First-principles data

At the r2SCAN+rVV10 level, ZnRb2Br4 (space group P21/c) shows a bulk over shear modulus of 2.57, a longitudinal sound speed of 2.46 km/s, a transverse sound speed of 1.25 km/s, a mean sound speed of 1.40 km/s, a Debye temperature of 128 K and a minimum lattice thermal conductivity of 0.26 W/(m K).
At the DFT (r2SCAN) level, Bi2Ti5 (space group C2/m) (remark: metallic, and in good metals electrons carry most of the heat) shows a bulk over shear modulus of 1.80, a longitudinal sound speed of 4.75 km/s, a transverse sound speed of 2.68 km/s, a mean sound speed of 2.98 km/s, a Debye temperature of 333 K and a minimum lattice thermal conductivity of 0.79 W/(m K).